Q: What does r²SCAN give for LiCe2O2S2 (space group C2/m)?
A: The energy above hull is 33 meV/atom, the cohesive energy is 5.81 eV/atom, the states at Fermi level is 0.85 per eV per atom, the unenhanced Sommerfeld coefficient is 13.93 mJ/(mol K²) and the density is 5.30 g/cm³.

Task: estimate the r²SCAN result for Ti6CoS2 (space group P-62m).
Answer: energy above hull 56 meV/atom, cohesive energy 5.15 eV/atom, states at Fermi level 0.59 per eV per atom, unenhanced Sommerfeld coefficient 12.42 mJ/(mol K²) and density 5.27 g/cm³

Q: What does r²SCAN give for nickel bismuthide (NiBi) (space group Cmcm)?
A: The energy above hull is 139 meV/atom, the cohesive energy is 3.33 eV/atom, the states at Fermi level is 0.62 per eV per atom, the unenhanced Sommerfeld coefficient is 2.92 mJ/(mol K²), the density is 11.9 g/cm³ and the formation energy with spin-orbit coupling is 0.206 eV/atom.
In experiments on NiBi (P63/mmc), the formation enthalpy is -1.85 kcal/mol (298 K).

Task: estimate the r2SCAN+U result for Ba4CrTa3O12 (space group Im-3m).
Answer: energy above hull 65 meV/atom, states at Fermi level 0.18 per eV per atom, unenhanced Sommerfeld coefficient 8.4 mJ/(mol K²), density 8.25 g/cm³ and formation energy with spin-orbit coupling -3.189 eV/atom